Computed values

Compound & Space group & Theory & Result \\
\hline
Cu4ZnHgGe2S2Se6 & Cm & r²SCAN & unit-cell volume 692.6 Å³; number of formula units Z 2 \\
Al6 Co2 Rh1 Ru3 & P2/m & GGA-PBEsol & unit-cell volume (12 atoms) 151.0 Å³ \\
As2 Se4 Sr1 & P1 & HSE & unit-cell volume 210.7 Å³; number of atoms in the cell 7 \\
As1 Au1 Ca2 & Fm$\bar{3}$m & vdW-DF & unit-cell volume (Z = 4) 403.6 Å³; volume per atom 25.22 Å³ \\
TbRu2Sb & Fm-3m & r²SCAN & unit-cell volume (16 atoms) 281.8 Å³; volume per atom 17.61 Å³ \\
Al5 As2 In1 P4 & P3m1 & GGA-PBEsol & unit-cell volume 264.0 Å³; number of formula units Z 1; volume per atom 22.00 Å³ \\
Be1 S1 Te1 Zn1 & Cm & PET-MAD-S 1.6 (machine-learned potential) & unit-cell volume 335.5 Å³; number of atoms in the cell 16 \\
C1 Nb1 Sn1 V1 & P$\bar{6}$m2 & GGA-PBEsol & unit-cell volume (8 atoms) 114.6 Å³; volume per atom 14.32 Å³ \\
Al1 B2 Ga1 N4 & R3m & r²SCAN & unit-cell volume (hexagonal axes) 201.5 Å³; number of formula units Z 3 \\
WSSe & P-3m1 & SevenNet-0+D3(BJ) (machine-learned potential) & unit-cell volume 113.0 Å³; number of formula units Z 2 \\
Bi1 In1 Na2 Se4 & P2/m & HSE & unit-cell volume (8 atoms) 204.9 Å³ \\
Ba1 Pd1 Zn3 & Pm$\bar{3}$m & OFR2 & unit-cell volume 114.2 Å³; number of atoms in the cell 5 \\